Computed values

ScTaO4 (Pnc2), Ta on Sc's site by DD-RSH-CAM → transition level above valence band (+2/+1) 5.00 eV, transition level below conduction band (+2/+1) 1.35 eV, transition level above valence band (-1/-2) 5.77 eV, transition level below conduction band (-1/-2) 0.59 eV
4H-AlN (P63mc), Mg on Al's site, site 2a at 0 0 0 by DD-RSH-CAM (remark: further charges may be stable) → transition level above valence band (0/-1) 1.42 eV, transition level below conduction band (0/-1) 4.91 eV [experiment: AlN (wurtzite, P63mc): defect level above the valence band = 0.51 eV (for Mg, acceptor), defect level above the valence band = 510 meV (for Mg, acceptor activation energy)]
Y(BH4)3 (Fm-3c), Ge on B's site by r2SCAN with HSE06 band edges → transition level above valence band (+1/0) 4.69 eV, transition level below conduction band (+1/0) 1.20 eV, transition level above valence band (0/-1) 4.70 eV, transition level below conduction band (0/-1) 1.19 eV
triclinic Ag₂CuAsO₄ (P1), substitutional strontium on the silver site, 1a site at (0.17, 0.75, 0.53) by HSE → transition level above valence band (+1/0) 0.99 eV, transition level below conduction band (+1/0) 0.11 eV
BaGa(BO3)F2 (P63/m), F vacancy by DD-RSH-CAM → transition level above valence band (+1/-1) 6.94 eV, transition level below conduction band (+1/-1) 2.75 eV
monoclinic Ca₄GeN₄ (P2₁/c), calcium-site vacancy, reduced coordinates (0.35, 0.66, 0.23), position 4e by HSE → transition level above valence band (+2/+1) 0.89 eV, transition level below conduction band (+2/+1) 1.57 eV, transition level above valence band (-1/-2) 1.09 eV, transition level below conduction band (-1/-2) 1.37 eV
HfO2 (Pca21), Sr on Hf's site next to Ta on Hf's site by HSE (remark: some electrons of Sr_Hf–Ta_Hf(-6) may be the host's own; Sr_Hf–Ta_Hf(-6) may not be converged; Sr_Hf–Ta_Hf(-7) may not be converged; some electrons of Sr_Hf–Ta_Hf(-7) may be the host's own) → transition level above valence band (-6/-7) 5.95 eV, transition level below conduction band (-6/-7) 0.13 eV
a-Si₀.₃₆₃₆N₀.₁₈₁₈O₀.₄₅₄₅, oxygen self-interstitial, arithmetic mean over sites by HSE (remark: this method failed its lab check in oxides; a learned potential made the glass; HSE06 spreads holes too much in silica) → transition level above valence band (+1/0) 0.56 eV, transition level below conduction band (+1/0) 4.90 eV, transition level above valence band (0/-1) 2.87 eV, transition level below conduction band (0/-1) 2.59 eV, transition level above valence band (-1/-2) 2.36 eV, transition level below conduction band (-1/-2) 3.10 eV